compound & symmetry & system & method & remark & result \\
\hline
Ba$_4$AgIn & P4/mmm, tetragonal & - & r2SCAN & - & bare plasma frequency ω$_{pl}$ 2.36 eV; rms band velocity at the Fermi level 3.62 ×10⁵ m/s; ρλ 35.4 ×10⁻¹⁶ Ω m²; smallest principal plasma frequency 1.10 eV; ħω_p (max) 2.78 eV; ρλ product along the best axis 25.9 ×10⁻¹⁶ Ω m² \\
SrCu$_7$O$_{12}$ & Im$\bar{3}$, cubic & - & HSE06 & - & maximum absolute local magnetic moment on Cu (atomic-sphere integration) 0.97 Bohr magnetons \\
ZrSiO4 & I41/amd & N on O's site next to P on Si's site & r2SCAN & the host may rearrange around N_O–P_Si(+3) & metastable E(4+/3+) - E$_{VBM}$ -0.38 eV \\
LaPt2Ge2 & P21/m & - & r2SCAN & - & enthalpy of formation -1.03 eV atom⁻¹ \\
BaPrMn$_2$O$_5$ & P4/mmm, tetragonal & - & r2SCAN & - & Néel temperature excluding 4f moments 500 K; MFA critical temperature neglecting the 4f magnetic moments 699 K; Weiss temperature neglecting the 4f magnetic moments -71 K; energy span of the magnon dispersion 118 meV; maximum spin wave speed c$_{max}$ 29 km/s; slowest spin-wave velocity v$_{sw}$ 19 km/s \\
V$_5$Mo$_3$ & Cmmm, orthorhombic & - & r2SCAN & - & reflectance at 450 nm 54 %; reflectance at 550 nm 60 %; reflectance at 633 nm 60 %; reflectance at 650 nm 61 % \\
WMo$_3$Te$_4$Se$_4$ & P3m1, trigonal & - & r2SCAN shifted to the HSE06 gap+SOC & - & n(0) 3.83; optical dielectric constant 14.7; refractive index n (λ = 589 nm) 4.47; zero-frequency electronic birefringence Δn(0) 0.816; 589 nm birefringence 1.087; direct optical absorption onset E$_{onset}$ at 1 μm⁻¹ 1.30 eV \\
Ca2In3GaTe8 & Pm & - & optPBE-vdW & - & theoretical direct band gap 0.945 eV \\